Simulation summary

At the r2SCAN+rVV10 level, amorphous Se₀.₇Ga₀.₂₃Te₀.₀₇ (remark: a learned potential made the glass; its conductivities tend to be high) shows a Cahill-Pohl lower limit to the thermal conductivity at 300 K of 0.31 W/(m·K), a Cahill-Pohl minimum thermal conductivity at high temperature of 0.31 W/(m·K), a longitudinal sound velocity of 2.49 km/s and a transverse speed of sound of 1.39 km/s. At the r2SCAN+rVV10 level, amorphous Ca₀.₄Al₀.₃₃Si₀.₂₇O₁.₄₄ (remark: a learned potential made the glass) shows a Cahill-Pohl lower limit to the thermal conductivity at 300 K of 1.1 W/(m·K), a Cahill-Pohl minimum thermal conductivity at high temperature of 1.3 W/(m·K), a longitudinal sound velocity of 6.15 km/s and a transverse speed of sound of 3.23 km/s. According to r2SCAN+rVV10, amorphous ZnSnInOx (Zn:Sn:In = 64:31:5) (remark: a learned potential made the glass) has a Cahill-Pohl lower limit to the thermal conductivity at 300 K of 0.97 W/(m·K), a Cahill-Pohl minimum thermal conductivity at high temperature of 1.1 W/(m·K), a longitudinal sound velocity of 5.30 km/s and a transverse speed of sound of 2.62 km/s. According to r2SCAN+rVV10, amorphous InZnGaOx (In:Zn:Ga = 42:35:23) (remark: a learned potential made the glass) has a Cahill-Pohl lower limit to the thermal conductivity at 300 K of 0.92 W/(m·K), a Cahill-Pohl minimum thermal conductivity at high temperature of 1.0 W/(m·K), a longitudinal sound velocity of 5.00 km/s and a transverse speed of sound of 2.49 km/s. According to r2SCAN+rVV10, amorphous silicon-carbon-hydrogen (31 at.% Si, 38 at.% C and 31 at.% H, 2.325 g/cm3) (remark: a learned potential made the glass) has a Cahill-Pohl lower limit to the thermal conductivity at 300 K of 1.7 W/(m·K), a Cahill-Pohl minimum thermal conductivity at high temperature of 2.6 W/(m·K), a longitudinal sound velocity of 9.45 km/s and a transverse speed of sound of 5.84 km/s. According to r2SCAN+rVV10, amorphous Ti60Bi40 oxide (remark: a learned potential made the glass) has a Cahill-Pohl lower limit to the thermal conductivity at 300 K of 0.80 W/(m·K), a Cahill-Pohl minimum thermal conductivity at high temperature of 0.87 W/(m·K), a longitudinal sound velocity of 4.28 km/s and a transverse speed of sound of 2.29 km/s. At the r2SCAN+rVV10 level, amorphous Se₀.₆Ge₀.₁₇Si₀.₁₅As₀.₀₈ (remark: a learned potential made the glass; its conductivities tend to be high) shows a Cahill-Pohl lower limit to the thermal conductivity at 300 K of 0.29 W/(m·K), a Cahill-Pohl minimum thermal conductivity at high temperature of 0.29 W/(m·K), a longitudinal sound velocity of 2.39 km/s and a transverse speed of sound of 1.32 km/s. According to r2SCAN+rVV10, amorphous La37Sc24Ti23Zr16 oxide (remark: a learned potential made the glass) has a Cahill-Pohl lower limit to the thermal conductivity at 300 K of 0.98 W/(m·K), a Cahill-Pohl minimum thermal conductivity at high temperature of 1.1 W/(m·K), a longitudinal sound velocity of 5.66 km/s and a transverse speed of sound of 2.93 km/s.